At the DFT-r2SCAN level, AuCu₄Pd₅ (Amm2) shows a bulk modulus of 173 GPa. According to DFT-r2SCAN, Ag₃Ba₃In (Cmcm) has a states at the Fermi level of 0.70 per eV per atom. According to r2SCAN+rVV10 with HSE06 band edges, KHgF₃(100) [Pm3̄m]/BaZrN₂(001) [P4/nmm] has a valence offset (film less substrate) of -1.78 eV and a conduction offset (film less substrate) of -1.60 eV. At the DFT-r2SCAN level, AcAl₃CaO₇ (Cmm2) shows a field gradient Vzz (Ca) of -3.52 ×10²¹ V/m², a field gradient's asymmetry (Ca) of 0.29, a quadrupole coupling size (Ca) of 3.47 MHz, a highest NQR line (Ca) of 0.738 MHz, a field gradient Vzz (Ac) of -36.6 ×10²¹ V/m² and a field gradient's asymmetry (Ac) of 0.10. At the PET-MAD-S 1.6+D3(BJ) (machine-learned potential) level, AlF₅Na₂ (P4/mmm) shows a lowest optical phonon at the zone centre (negative if imaginary) of -108.5 cm⁻¹. According to DFT-r2SCAN, Ti4Nb4Pt (Fmmm) has a mean Bader charge (Ti) of 0.89 e, a mean Bader charge (Nb) of -0.27 e and a mean Bader charge (Pt) of -2.45 e. According to DFT-HSE06, the (101) surface of Cu2FeSnSe4 (I-42m) (ending in half a plane of Sn over Se, from the bulk band edges) has a surface electron affinity of 4.69 eV. According to DFT-r2SCAN, ZrMnRuRh (F-43m) has a mean Bader basin volume (Zr) of 12.4 Å³, a mean Bader basin volume (Mn) of 11.6 Å³, a mean Bader basin volume (Ru) of 19.4 Å³ and a mean Bader basin volume (Rh) of 19.3 Å³. At the DFT-r2SCAN level, Ba₄O₁₀PtTi₂ (Cmce) shows a rms displacement along one axis at 0 K (Ba) of 0.038 Å, a rms displacement along one axis at 0 K (Pt) of 0.027 Å, a rms displacement along one axis at 0 K (Ti) of 0.038 Å and a rms displacement along one axis at 0 K (O) of 0.060 Å. According to DFT-r2SCAN, MoRh2Pt6 (P42/mnm) has a colour CIELAB (L*) of 90, a colour CIELAB (a*) of 0.00, a colour CIELAB (b*) of 2 and a colour CIELAB (C*) of 2. At the DFT-r2SCAN level, MgPd₂Y₂ (P4/mbm) shows a field gradient Vzz (Y) of 3.56 ×10²¹ V/m², a field gradient's asymmetry (Y) of 0.21, a field gradient Vzz (Mg) of 1.04 ×10²¹ V/m², a field gradient's asymmetry (Mg) of 0.00, a quadrupole coupling size (Mg) of 5.00 MHz and a highest NQR line (Mg) of 1.50 MHz. At the DFT-r2SCAN level, a (001)-oriented As₈Co₁₃Mn₈ surface (I4̄m2) shows a surface energy of 1.57 J/m². At the DFT-PBEsol level, Ba₃La (Pmm2) shows a lowest optical phonon at the zone centre (negative if imaginary) of 32.70 cm⁻¹, an electron-phonon coupling constant λ of 1.035 and an electrons' mean free path at 300 K of 1.967 nm. At the DFT-r2SCAN level, Co₁₀Cu₄TaV (Cmmm) (remark: doubtful) shows a volume of 11.6 Å³ per atom. According to DFT-r2SCAN, Sr3Ti2RuO9 (P-3m1) (remark: has imaginary modes; without LO-TO splitting) has a highest zone-center phonon of 809 cm⁻¹. At the DFT-r2SCAN level, Co₄MgTi (F4̄3m) shows a log moment slope with log volume of 1.16 and a hydrostatic bulk modulus of 149 GPa. At the r2SCAN+rVV10 level, InS (P6₃/mmc) (at a temperature of 600 K) shows a frequency below which heat is carried in 100 nm grains (50%) of 58 cm-1 and a frequency below which heat is carried in 100 nm grains (90%) of 96 cm-1. At the r2SCAN+rVV10 with HSE06 band edges level, the RuAl(110)–HfO₂(210) (polar orthorhombic hafnia structure) interface shows an electron barrier of 2.65 eV. At the r2SCAN with HSE06 band edges level, antisite Ga on the Se sublattice in chalcopyrite CuGaSe₂ (growth conditions giving the lowest defect formation energy) shows a formation energy with Fermi level at valence band top (charge -1) of 3.33 eV and a formation energy with Fermi level at valence band top (charge -2) of 5.15 eV. According to DFT-r2SCAN, NiPd₂Pt (P4/mmm) has a field gradient Vzz (Ni) of -3.69 ×10²¹ V/m², a field gradient's asymmetry (Ni) of 0.00, a quadrupole coupling size (Ni) of 14.4 MHz, a highest NQR line (Ni) of 7.22 MHz and a field gradient Vzz (Pd) of 1.31 ×10²¹ V/m². According to DFT-r2SCAN, LaNi2Zn4 (P42/mnm) has a plasma frequency of 4.39 eV, a rms Fermi velocity of 5.01 ×10⁵ m/s, a resistivity times mean free path of 13.7 ×10⁻¹⁶ Ω m², a lowest plasma frequency of 3.87 eV, a highest plasma frequency of 5.29 eV and a resistivity times mean free path along best axis of 9.84 ×10⁻¹⁶ Ω m². At the DFT-r2SCAN level, CuIn₄LiP₂S₄ (Pmn2₁) shows an electron effective mass of 0.12 electron masses. According to DFT-HSE06, LaNi₂P₂Sc (P3̄m1) has a calculated band gap of 0.00 eV. According to r2SCAN+rVV10, amorphous 44.6In₂O₃·46.2SnO₂·9.2Ga₂O₃ (remark: a learned potential made the glass) has a density of 6.602 g/cm³, a Young's modulus of 109.481 GPa, a mean coordination of the cations of 5.556, a mean bond length of 2.098 Å and a formation energy of -1.795 eV/atom.